{"formula": "tetragonal Ca6As2ON", "sg": "P4/mmm", "xc": "r²SCAN", "N(EF) [per eV per atom]": 0.27}
{"formula": "orthorhombic SrMg6Ni6", "sg": "Immm", "xc": "r²SCAN", "N(EF) [per eV per atom]": 0.59}
{"formula": "Ca2Zn6Sn3", "sg": "P-62m", "xc": "r²SCAN", "N(EF) [per eV per atom]": 0.21}
{"formula": "Cu2MgO4", "sg": "R3m", "xc": "r²SCAN", "N(EF) [per eV per atom]": 0.23}
{"formula": "hexagonal La2PdCuGe2", "sg": "P-6m2", "xc": "r²SCAN", "N(EF) [per eV per atom]": 0.36}
{"formula": "MoCrP", "sg": "Pnma", "xc": "r²SCAN", "N(EF) [per eV per atom]": 0.68}
{"formula": "tetragonal Mg2IrZn6", "sg": "P4_2/mnm", "xc": "r²SCAN", "N(EF) [per eV per atom]": 0.25}
{"formula": "Sc4RhAl3", "sg": "P4/mmm", "xc": "r²SCAN", "N(EF) [per eV per atom]": 0.43}